Computed values

r2SCAN gives RbNaSiO$_{3}$ (Pna2$_{1}$) a volume of the conventional unit cell (Z = 4) of 344.6 Å³.
LDA predicts that inverse Heusler Fe2CoSi (F-43m) has a volume of the conventional unit cell (Z = 4) of 164.1 Å³.
PET-OMat-S (machine-learned potential) predicts that SiSn (P-6m2) has a volume of the conventional unit cell of 111.7 Å³, a number of formula units Z of 2 and a volume per atom of 27.92 Å³.
LDA predicts that KCs$_{3}$I$_{4}$ (Cmmm) has a volume of the conventional unit cell of 783.3 Å³ and a number of atoms in the cell of 16.
PET-OMat-S (machine-learned potential) predicts that Rh3Ni (I4/mmm) has a volume of the conventional unit cell (Z = 2) of 106.5 Å³.
r2SCAN+U predicts that KTl3Cu4O4 (Cm) has a volume of the conventional unit cell of 456.0 Å³ and a number of atoms in the cell of 24.
LDA gives Cs2SnSb2 (Ibam) a volume of the conventional unit cell of 881.8 Å³ and a number of formula units Z of 4.
PBE+rVV10L gives AuAg (P6$_{3}$/mmc) a volume of the conventional unit cell (Z = 2) of 83.78 Å³.
PBEsol predicts that Fe$_{7}$Sn (I4/mmm) has a volume of the conventional unit cell of 192.6 Å³ and a number of atoms in the cell of 16.
r2SCAN gives hafnium (Fm-3m) a volume of the conventional unit cell of 90.28 Å³ and a number of atoms in the cell of 4.
PBEsol predicts that Pb$_{5}$SnS$_{3}$Te$_{3}$ (P3m1) has a volume of the conventional unit cell (12 atoms) of 347.7 Å³ and a volume per atom of 28.97 Å³.
r2SCAN gives Ta$_{4}$RuCo (I422) a volume of the conventional unit cell of 194.6 Å³ and a number of atoms in the cell of 12.
r2SCAN predicts that AlTa3N4 (Pm-3m) has a volume of the conventional unit cell (8 atoms) of 82.64 Å³.
SevenNet-0 (machine-learned potential) gives zinc tin nitride (R3m) a volume of the conventional unit cell (hexagonal axes, 12 atoms) of 168.6 Å³.
PET-OMat-S (machine-learned potential) gives MoGa$_{7}$ (Fm-3m) a volume of the conventional unit cell of 526.0 Å³, a number of atoms in the cell of 32 and a volume per atom of 16.44 Å³.
PET-OMAD-S (machine-learned potential) predicts that Sc$_{3}$SnO (Pm-3m) has a volume of the conventional unit cell of 84.12 Å³ and a number of formula units Z of 1.
PBE gives AuInSn$_{2}$ (P-3m1) a volume of the conventional unit cell (Z = 1) of 109.9 Å³.
PBE gives Y$_{2}$Sc$_{2}$AlIn$_{3}$N$_{8}$ (P2) a volume of the conventional unit cell of 202.3 Å³, a number of formula units Z of 1 and a volume per atom of 12.64 Å³.
SevenNet-l3i5 (machine-learned potential) predicts that Zr$_{2}$FeCo$_{2}$ (Immm) has a volume of the conventional unit cell (10 atoms) of 156.7 Å³.
r2SCAN gives tetragonal Cs2IrCl4Br2 (No. 139) a volume of the conventional unit cell of 565.3 Å³ and a number of atoms in the cell of 18.
r2SCAN+rVV10 gives Bi$_{3}$TeI (R3m) a volume of the conventional unit cell (hexagonal axes, 15 atoms) of 561.8 Å³.
LDA gives SnSi3 (R3m) a volume of the conventional unit cell (hexagonal axes, 12 atoms) of 271.1 Å³.
EAM (force field) gives PtAu4 (R-3m) a volume of the conventional unit cell (hexagonal axes, Z = 3) of 249.1 Å³ and a volume per atom of 16.61 Å³.
PET-OMat-S (machine-learned potential) predicts that Pt$_{3}$AuAg (P-1) has a volume of the conventional unit cell of 164.0 Å³ and a number of formula units Z of 2.
AM05 gives MgZnSe2 (P3m1) a volume of the conventional unit cell (4 atoms) of 98.01 Å³ and a volume per atom of 24.50 Å³.
PET-OMat-S (machine-learned potential) predicts that Pb$_{5}$SnSe$_{6}$ (P2/m) has a volume of the conventional unit cell of 356.0 Å³, a number of atoms in the cell of 12 and a volume per atom of 29.67 Å³.
r2SCAN+rVV10 predicts that kesterite copper zinc germanium sulfide (I-4) has a volume of the conventional unit cell of 292.9 Å³ and a number of atoms in the cell of 16.
r2SCAN gives Ba$_{3}$Ru$_{2}$As$_{2}$F$_{4}$ (I4/mmm) a volume of the conventional unit cell (22 atoms) of 445.9 Å³ and a volume per atom of 20.27 Å³.
PET-OMat-S (machine-learned potential) predicts that Ni$_{2}$CuGa (I4/mmm) has a volume of the conventional unit cell of 93.51 Å³ and a number of formula units Z of 2.
r2SCAN+rVV10 gives BaLaAlO$_{4}$ (P2$_{1}$2$_{1}$2$_{1}$) a volume of the conventional unit cell of 413.6 Å³ and a number of formula units Z of 4.
optB88-vdW gives Zr2Sn (P63/mmc) a volume of the conventional unit cell (6 atoms) of 132.7 Å³ and a volume per atom of 22.11 Å³.
r2SCAN+D4 gives C$_{3}$F$_{6}$ (P-1) a volume of the conventional unit cell (Z = 2) of 221.7 Å³ and a volume per atom of 12.32 Å³.